K2OsO2BrCl3 (No. 42)
functional: r²SCAN+D3(BJ)-ATM
remark: doubtful: the cell and its end members may not have kept one structure
formation energy referenced to the I4/mmm phases of K2OsO2Cl4 and K2OsO2Br4: 2.885 meV atom⁻¹